Computed values

According to PET-OMAD-S (machine-learned potential), Sn2GeSi (space group No. 6) has a unit-cell volume of 219.9 Å³ and a number of formula units Z of 2.
According to r2SCAN, Sn2ZnMg2Y (space group No. 26) has a conventional cell volume (Z = 2) of 280.7 Å³.